MnTi5Nb18O36 in P3 by r²SCAN+U -> bulk modulus B0 158 GPa
cubic ScFe3C in Pm-3m by r2SCAN -> electric field gradient (EFG) Vzz at scandium nuclei -0.88 ×10²¹ V/m², η of the EFG at Sc 0.00, Sc quadrupolar coupling constant CQ (absolute value) 4.68 MHz, highest Sc NQR frequency 1.00 MHz, electric field gradient (EFG) Vzz at iron nuclei -4.70 ×10²¹ V/m², η of the EFG at Fe 0.48
AuCu3-type UIr3 by r²SCAN+SOC -> electronic density of states near the Fermi level (within about 0.2 eV) 1.167 states/eV per atom, average band velocity magnitude at EF 2.125 10⁵ m/s
Cs2CrNp2S6 in C2/m by r²SCAN+rVV10 -> spontaneous magnetization 0.36 T
rhombohedral Sr2CoRh in R3m, double counting: fixed, bands: pbesol, kelvin: 300 by PBEsol+DMFT at 300 K with a fixed double counting, paramagnetic -> DMFT-calculated electronic gap of the paramagnet 0.0 eV, m*/m_band (DMFT) 3.46, Sommerfeld coefficient γ per formula unit from DMFT 57.7 mJ/(mol K²), DMFT long-time local moment along one axis in the paramagnetic state, maximum over sites 1.08 μB, maximum DMFT instantaneous local moment √⟨m_z²⟩ 1.68 μB
junction between KTaO3 and Ba0.5Sr0.5Sn0.5Ti0.5O3, coherently strained to (001)-oriented KTaO3 by a dielectric-dependent hybrid + SOC (remark: this method failed a lab check: barrier for electrons) -> CBO (Ba0.5Sr0.5Sn0.5Ti0.5O3 − KTaO3) 1.375 eV
tetragonal BaCuAl in P4/nmm by r²SCAN+rVV10 -> bare plasma frequency ωpl 3.94 eV, rms Fermi velocity ⟨v_F²⟩^(1/2) 5.38 ×10⁵ m/s, bulk resistivity × electron mean free path 17.9 ×10⁻¹⁶ Ω m², ħω_p,min 2.07 eV, ħω_p (max) 4.60 eV, ρλ product along the best axis 13.5 ×10⁻¹⁶ Ω m²
orthorhombic Lu2TiO5 in Pnma, evaluated at temperature T = 600 K by r2SCAN -> cubic-to-harmonic force ratio in percent at classical thermal displacements 20, percentage contribution of four-phonon processes to the scattering of heat-carrying phonons 7, percentage of lattice thermal conductivity from wave-like tunnelling 21
triclinic Pb5Sn2Se6Te in P1, neutral Se monovacancy (VSe) (site 6 of 6), simulation box of 28 atoms by MGGAC -> computed energy separation between the highest filled and lowest empty states 0.077 eV
α-Li2ZnGeS4 by r²SCAN + SOC -> valence-band spin-splitting energy 0.00 meV, valence-band spin-splitting coefficient α 0.05 eV Å, energy separation of the spin-split conduction bands 0.00 meV
Na3Cd2AsO6 in C2/m, As vacancy by r²SCAN with HSE06 band edges -> (+1/0) charge transition level above the VBM 0.83 eV, (+1/0) charge transition level below the CBM 2.14 eV, (0/-1) charge transition level above the VBM 1.48 eV, (0/-1) charge transition level below the CBM 1.49 eV, (-1/-2) charge transition level above the VBM 2.03 eV, (-1/-2) charge transition level below the CBM 0.93 eV
hexagonal LaRuGe in P63/mmc by HSE06 (remark: doubtful: it includes the strain energy of another functional's geometry) -> formation enthalpy -0.6 eV per atom
orthorhombic Ho6Ni2Sn in Immm by r2SCAN -> shear modulus G 26.8 GPa, elastic modulus 70.4 GPa, Poisson's ratio 0.31, mass density 9.14 g/cc, incompressibility K 62.3 GPa, Ranganathan–Ostoja-Starzewski anisotropy index 0.07
tetragonal Ca2LaSnO in P4/mmm by r2SCAN -> interband imaginary permittivity ε″ at 0.5 eV 19, interband imaginary permittivity ε″ at 0.75 eV 15, interband imaginary permittivity ε″ at 1 eV 12, interband imaginary permittivity ε″ at 1.25 eV 4.6, interband imaginary permittivity ε″ at 1.5 eV 3.9, interband imaginary permittivity ε″ at 2 eV 8.1
1L-GaS/Al(111) by r²SCAN+rVV10 with HSE06 band edges (remark: this method failed a lab check: a barrier's change between two contacts, against spectra) -> barrier height ΦBn 0.626 eV, barrier height ΦBp 2.65 eV
FeSi2 in C2/m by r2SCAN -> C46 13.7 GPa